Calculated properties

CrCo7Ga16 (space group P4/mmm); r²SCAN; volume of the unit cell 342.7 Å³; number of atoms in the cell 24; volume per atom 14.28 Å³
intermetallic Cu₃Rh (space group R-3m); GGA-PBE; unit cell volume (hexagonal axes) 152.1 Å³; number of formula units Z 3
MgHg₄STe₄ (space group Imm2); GGA-PBEsol; unit cell volume 639.6 Å³; number of formula units Z 2
intermetallic TaNbMo₈ (space group P-1); PET-MAD-S 1.6 (machine-learned potential); volume of the unit cell 161.5 Å³; number of atoms in the cell 10
intermetallic Pd₃Al (space group P6₃/mmc); GGA-PBEsol; unit cell volume (8 atoms) 114.3 Å³
Ru2Si3 (space group Pbcn); SevenNet-0+D3(BJ) (machine-learned potential); conventional cell volume 543.2 Å³; number of atoms in the cell 40; volume per atom 13.58 Å³
cadmium mercury telluride Cd₂HgTe₃ (space group Imm2); SCAN+rVV10; volume of the conventional unit cell (12 atoms) 410.4 Å³
Na2SiS3 (space group Cmc21); GGA-PBEsol; unit cell volume (24 atoms) 568.9 Å³; volume per atom 23.71 Å³
strontium calcium hafnium oxide Sr₂CaHf₃O₉ (space group Pm); r²SCAN; unit cell volume 800.7 Å³; number of atoms in the cell 60; volume per atom 13.35 Å³
W2Mn4Al3C3 (space group C2/c); r²SCAN; unit cell volume (Z = 4) 593.8 Å³
francium sodium gallium chloride Fr₂NaGaCl₆ (space group Fm-3m); r2SCAN+rVV10; unit cell volume (Z = 4) 1104 Å³
WTiSi₃C₅ (space group P3m1); r²SCAN; volume of the conventional unit cell 114.3 Å³; number of atoms in the cell 10
NaAlPH (space group P63mc); r²SCAN; cell volume 138.6 Å³; number of formula units Z 2
MgLaCuAu (space group R3m); vdW-DF-cx; volume of the unit cell (hexagonal axes) 261.2 Å³; number of atoms in the cell 12
niobium bismuth oxide Nb₆Bi₂O (space group P-4m2); r2SCAN+rVV10; unit cell volume (9 atoms) 161.5 Å³; volume per atom 17.94 Å³
CdZn₃Sb₈O₁₆ (space group C2); r2SCAN+rVV10; cell volume V 878.1 Å³; number of atoms in the cell 56
211 MAX phase Ti₂AlC; GGA-PBE; cell volume V 111.9 Å³; number of formula units Z 2; volume per atom 13.98 Å³
thorium nickel germanide ThNiGe (space group P6₃/mmc); r²SCAN; unit cell volume 120.1 Å³; number of atoms in the cell 6
magnesium cobalt hydride MgCoH₃ (space group R-3c); r²SCAN; unit-cell volume (hexagonal axes) 216.3 Å³; number of atoms in the cell 30; volume per atom 7.210 Å³
indium gallium scandium nitride In₄GaScN₆ (space group Cm); r²SCAN; unit-cell volume (Z = 2) 352.0 Å³; volume per atom 14.67 Å³
BaMgSe₂O₆ (space group R-3); GGA-PBEsol; unit cell volume (hexagonal axes) 443.1 Å³; number of formula units Z 3; volume per atom 14.77 Å³
Hf₃C₂N (space group C2/m); PET-OMAD-S (machine-learned potential); cell volume V 287.0 Å³; number of formula units Z 4
intermetallic NbTa₄PtAl₂ (space group Pm); GGA-PBEsol; unit cell volume 132.7 Å³; number of formula units Z 1; volume per atom 16.59 Å³
intermetallic W₇Ta (space group P-4m2); EAM (force field); cell volume 134.5 Å³; number of formula units Z 1; volume per atom 16.81 Å³
olivine-type Ca₂SnS₄; r²SCAN; unit cell volume (28 atoms) 751.5 Å³
In7Zr2Se6Cl9 (space group P-6); HSE06+D3; cell volume V (Z = 1) 697.0 Å³; volume per atom 29.04 Å³
magnesium zinc nickel oxide Mg₂Zn₂NiO₅ (space group R-3m); HSE; unit cell volume (hexagonal axes, Z = 3) 282.9 Å³
C₁₀H₄F₂O₂Se (space group Pnma); r2SCAN+D3(BJ); cell volume (Z = 4) 869.1 Å³
silver indium chloride Ag₅InCl₁₂ (space group P-1); r2SCAN+rVV10; cell volume V (36 atoms) 866.9 Å³; volume per atom 24.08 Å³
calcium germanide CaGe₂ (space group I4/mmm); rev-vdW-DF2; volume of the conventional unit cell (Z = 2) 145.5 Å³
cadmium zirconium fluoride CdZrF₆ (space group P-31c); r²SCAN; volume of the conventional unit cell 253.2 Å³; number of formula units Z 2
ZrNi3B (space group Pm-3m); MACE-MPA-0 (machine-learned potential); cell volume (Z = 1) 61.58 Å³